Computed values

DFT-r2SCAN predicts that the lead zirconium sulfide Pb$_{3}$Zr$_{2}$S$_{3}$ (space group P$\bar{6}$m2) (NM calculation) has a modulus of rigidity of 16.3 GPa and an E of 44.9 GPa.
VASP (PBEsol) predicts that niobium-doped WSe$_{2}$ with a dopant concentration of 10^19.6 cm⁻³, annealed at 425 °C after growth at 900 °C, an anion share of 0.3 and a hydrogen partial pressure of 10^−3.5 bar (remark: an upper limit) has a common logarithm of the compensating charge per cubic centimetre of 12.
DFT-r2SCAN predicts that cubic BaNbO$_{3}$ has a magnetization M of 0.00 μB/atom.
PET-OMAD, Reuss's bound at 300 K (on a structure that the potential relaxed and DFT didn't) gives epsilon-Hf$_{3}$N$_{2}$ a MLIP-predicted bulk modulus (Reuss average) at room temperature of 194 GPa.